Computed values

rhombohedral GeInTe (R-3m, No. 166); rev-vdW-DF2; isolated-layer ionization energy IE (work function if metallic): 5.354 eV; net magnetic moment per unit area of a freestanding monolayer: 0 μB per nm²; calculated difference between the minimum direct gap and the fundamental band gap of the freestanding monolayer: 0.07 eV; calculated band gap increase from bulk to freestanding monolayer: 0.07 eV